First-principles data

With DFT-PBE, we obtain for Cs2ZrF6 in P-3m1 a cell volume V of 190.2 Å³, a number of atoms in the cell of 9 and a volume per atom of 21.13 Å³.